DFT results

## In2TiO5 (Cmcm), electrons
r²SCAN with spin–orbit coupling results
thermopower S with 1e+18 carriers/cm³ at 600 K: -638 μV K⁻¹
thermopower S with 1e+19 carriers/cm³ at 600 K: -440 μV K⁻¹
thermopower S with 1e+20 carriers/cm³ at 600 K: -248 μV K⁻¹
thermopower S with 1e+21 carriers/cm³ at 600 K: -90 μV K⁻¹

## YPd₂Zn (Pmmn)
DFT (r2SCAN) results
resistivity × MFP, worst axis: 18.3 ×10⁻¹⁶ Ω m²

## high quartz (SiO₂)
G0W0+BSE results
exciton binding energy (lowest direct state): 1.157 eV
refractive index at λ = 589 nm from the Bethe–Salpeter equation: 1.524
experimental value: refractive index 1.54 (high (β) quartz, at 589 nm, mean over directions, high-temperature form); SiO2 (α-quartz, P3121): exciton binding energy 0.6 eV (single crystal, approximate, absorption edge minus first exciton peak)

## CaY5Au6 (Cmmm)
DFT (r2SCAN) results
ε″ (interband, 3 eV): 7.1
ε″ (interband, 5 eV): 6.6